formula  space group  functional  remark  result
GeSi3O8  C2, No. 5  SevenNet-l3i5 (machine-learned potential)  -  cell volume 370.4 Å³; number of formula units Z 2
GaCl2F  C2/m  r²SCAN+rVV10  -  unit-cell volume (Z = 4) 337.1 Å³
Ba3SrTa2O9  P-3m1, No. 164  PBEsol  -  volume of the unit cell 231.7 Å³; number of atoms in the cell 15
cesium hexafluoroiodate(V) (CsIF6)  R-3, No. 148  LDA  -  cell volume V (hexagonal axes, Z = 3) 393.1 Å³; volume per atom 16.38 Å³
thiospinel nickel cobalt sulfide  -  PBEsol  -  unit cell volume 777.0 Å³; number of formula units Z 8
SrCu6As2  P4/mmm, No. 123  PET-OMAD-S (machine-learned potential)  -  volume of the conventional unit cell (9 atoms) 139.8 Å³
CoAg7  Fmmm  r2SCAN  -  volume of the conventional unit cell (32 atoms) 535.1 Å³
Ba2Pt3  P-3m1  PET-OMat-S (machine-learned potential)  -  unit-cell volume 180.0 Å³; number of formula units Z 1
BaPbScTaO6  R3m  r2SCAN  -  unit cell volume (hexagonal axes, Z = 3) 416.1 Å³; volume per atom 13.87 Å³
dolomite-type MgSn(BO3)2  -  r²SCAN+U  -  unit-cell volume (hexagonal axes) 287.7 Å³; number of atoms in the cell 30; volume per atom 9.590 Å³
tarbuttite (HZn2PO5)  -  r2SCAN  -  volume of the conventional unit cell (18 atoms) 194.0 Å³; volume per atom 10.78 Å³
scandium nitride (ScN)  P-6m2, No. 187  LDA  -  volume of the unit cell (Z = 1) 22.16 Å³
Mg2TiPt3  P4/mmm, No. 123  r2SCAN  -  cell volume V (6 atoms) 92.88 Å³
MgCuO2  P3m1  LDA  doubtful  conventional cell volume 89.31 Å³; number of atoms in the cell 8
InC2  Immm, No. 71  r²SCAN+rVV10  -  volume of the conventional unit cell 202.1 Å³; number of atoms in the cell 12; volume per atom 16.84 Å³
HfMoN2  Pmm2, No. 25  PBEsol  -  cell volume 42.64 Å³; number of formula units Z 1
K4NiO4  C2/m  PBEsol  -  cell volume 312.9 Å³; number of atoms in the cell 18
ReP2  P63/mmc, No. 194  PET-OMAD-S (machine-learned potential)  -  cell volume V (Z = 2) 91.07 Å³
Ta3In2Se6  R32  PBEsol  -  cell volume V (hexagonal axes) 755.8 Å³; number of formula units Z 3
Ti4CuAgAl6  C2/m, No. 12  r2SCAN  -  conventional cell volume (Z = 2) 373.3 Å³
antiferroelectric orthorhombic sodium niobate  Pbcm, No. 57  r2SCAN  -  unit cell volume 474.4 Å³; number of formula units Z 8
HfTeHBr  R3m, No. 160  r²SCAN+D3(BJ)-ATM+SOC  -  cell volume (hexagonal axes, 12 atoms) 251.8 Å³
barium orthostannate (Ba2SnO4)  Fddd, No. 70  rigid-ion Morse (force field)  -  volume of the unit cell (Z = 8) 1167 Å³
SmIrPt  Imma  SevenNet-l3i5 (machine-learned potential)  -  unit-cell volume 228.7 Å³; number of atoms in the cell 12